Computed values

According to Meep, on r2SCAN+rVV10, BiInS₂ in P6₃/mcm, hexagonal has a wire grid polarizer contrast ratio at 193 nm of 25.0 dB and a wire grid polarizer transmission (193 nm) of 28 %.